crystal & space group & system & method & result & expt. \\
\hline
Rb2VOF5 & I4mm & - & DFT (r2SCAN) & density 3.56 g/cm³; cohesive energy 4.55 eV/atom & - \\
NiPdF6 & Fm-3m & - & r2SCAN+U & density 3.96 g/cm³; energy above competing phases 91 meV/atom & - \\
hexagonal actinium platinum hydride (AcPtH$_{2}$) & P-6m2 & - & DFT (r2SCAN) & density 10.69 g/cm³; energy above competing phases 238 meV/atom; cohesive energy 4.05 eV/atom; states at Fermi level 0.12 per eV per atom & - \\
K2HgTe2 & Pbam & - & r2SCAN+rVV10 & density 4.64 g/cm³; cohesive energy 2.37 eV/atom & - \\
orthorhombic yttrium(III) bromide (YBr$_{3}$) & Fddd & - & r2SCAN+D4 & density 3.81 g/cm³ & YBr3 (FeCl3 type, R-3): density = 3.95 g/cm³ \\
La5Ni2Ir3 & Immm & - & DFT (PBEsol) & density 9.85 g/cm³; states at Fermi level 0.57 per eV per atom & - \\
monoclinic rubidium manganese arsenide (Rb$_{4}$Mn$_{7}$As$_{6}$) & C2 & - & r2SCAN+rVV10 & density 4.72 g/cm³; energy above competing phases 78 meV/atom; cohesive energy 3.23 eV/atom & - \\
monoclinic AsNaS$_{2}$ & P2$_{1}$ & - & DFT (r2SCAN) & density 2.84 g/cm³; energy above competing phases 7 meV/atom; cohesive energy 3.17 eV/atom & AsNaS2 (monoclinic, P21/c): density = 2.86 g/cm³ (directly measured density) \\
CGaTa$_{2}$ MAX phase & P6$_{3}$/mmc & - & DFT (r2SCAN) & density 13.00 g/cm³; energy above competing phases -13 meV/atom; cohesive energy 7.17 eV/atom; states at Fermi level 0.38 per eV per atom & density = 13.01 g/cm³ (X-ray diffraction) \\
rhombohedral barium cobalt orthosilicate (BaCoSiO$_{4}$) & R3 & - & r2SCAN+U & density 4.20 g/cm³; energy above competing phases 69 meV/atom & - \\
tetragonal B$_{2}$CrO$_{6}$ & I4$_{1}$ & - & DFT (r2SCAN) & density 1.87 g/cm³; cohesive energy 5.73 eV/atom & - \\
rhombohedral Tb-Ru-Al compound Tb$_{2}$RuAl$_{3}$ & R-3m & - & DFT (PBE) & density 7.14 g/cm³; states at Fermi level 0.78 per eV per atom & - \\
rhombohedral potassium arsenide (K$_{3}$As$_{7}$) & R-3 & - & r2SCAN+rVV10 & density 3.22 g/cm³; energy above competing phases 11 meV/atom; cohesive energy 2.83 eV/atom & - \\
La2Pd2Pb & P4/mbm & - & DFT (r2SCAN) & density 9.16 g/cm³; energy above competing phases -44 meV/atom; cohesive energy 4.68 eV/atom; states at Fermi level 0.52 per eV per atom & - \\
Zn2GeTe4 & I-42m & - & r2SCAN+rVV10 & density 5.60 g/cm³; energy above competing phases 17 meV/atom; cohesive energy 2.80 eV/atom & - \\
FeOsO4 & P2/c & - & r2SCAN+U & density 7.18 g/cm³ & - \\
orthorhombic scandium tungsten rhenium boride (ScW$_{3}$ReB$_{5}$) & Cmcm & - & DFT (r2SCAN) & density 13.21 g/cm³; cohesive energy 7.16 eV/atom; states at Fermi level 0.28 per eV per atom & - \\
hexagonal Fe$_{4}$Sb$_{2}$SeTe & P-6m2 & 2/2 SL & DFT (PBEsol) & density 8.580 g/cm³; mean distance to the nearest neighbour 2.493 Å; lattice constant a 3.909 Å; lattice constant c 19.70 Å; mean distance from Te to its 6 nearest neighbours 2.577 Å; mean distance from Se to its 6 nearest neighbours 2.544 Å & - \\
elpasolite-type F$_{6}$FeK$_{2}$Li & - & - & r2SCAN+U & density 3.32 g/cm³; energy above competing phases -25 meV/atom & - \\
tetragonal niobium tantalum silicide (NbTaSi$_{2}$) & P4/mmm & - & DFT (r2SCAN) & density 8.103 g/cm³; mean distance to the nearest neighbour 2.566 Å; lattice constant a 3.628 Å; lattice constant c 5.137 Å; mean distance from the Nb site to its 6 nearest neighbours 2.567 Å & - \\
cubic hafnium iron antimonide (HfFeSb) & F-43m & - & DFT (r2SCAN) & density 10.30 g/cm³; energy above competing phases 82 meV/atom; cohesive energy 4.86 eV/atom; states at Fermi level 0.39 per eV per atom & - \\
cubic Zr-Ti-Al compound Zr$_{2}$TiAl & Fm-3m & - & DFT (PBE) & density 5.36 g/cm³; energy above competing phases 127 meV/atom; cohesive energy 5.44 eV/atom; states at Fermi level 0.80 per eV per atom & - \\
beta-cuprous iodide & P6$_{3}$mc & - & DFT (PBEsol) & density 6.025 g/cm³; mean distance to the nearest neighbour 2.571 Å; lattice constant a 4.190 Å; lattice constant c 6.905 Å; mean distance from the Cu site to its 4 nearest neighbours 2.574 Å & a = 4.31 Å (β (wurtzite), high-temperature phase, stable 402-440 C, high-temperature X-ray diffraction); CuI (F-43m): density = 5.63 g/cm³ (298 K) \\
rhombohedral nickel hafnium sulfide (Ni$_{3}$Hf$_{2}$S$_{2}$) & R-3m & - & DFT (PBEsol) & density 9.960 g/cm³; mean distance to the nearest neighbour 2.341 Å; lattice constant a 5.133 Å; lattice constant c 13.09 Å; mean distance from the Hf site to its first shell of neighbours 2.614 Å & - \\